Computed values

DFT-PBE run on Na₂SnO₂ (space group C2/m, No. 12) finished: total magnetic moment per formula unit = 0.00 μB
PBE+U run on CaZnMn₂O₄ (space group Cmmm, No. 65) finished: total magnetic moment per formula unit = 0.00 μB
DFT-PBEsol run on MgMnTe₂ (space group P4̄m2, No. 115) (remark: not the ground state) finished: total magnetic moment per formula unit = 5.0 μB
DFT-r2SCAN run on IrNi₃ (space group C2/m, No. 12) finished: total magnetic moment per formula unit = 2.66 μB